Calculated properties

formula & space group & case & theory & remark & mean in-plane normal stress in the tension-positive convention [GPa] \\
\hline
ordered Si$_{0.5}$Ge$_{0.5}$O$_{2}$ & Cc, no. 9 & +1.6% biaxial strain parallel to (001) & rigid-ion Morse (force field) & doubtful & 3.487 \\